Q: What does r2SCAN give for Cu2InGaTe4 (I-42m)?
A: The volume of the conventional unit cell is 460.7 Å³ and the number of formula units Z is 2.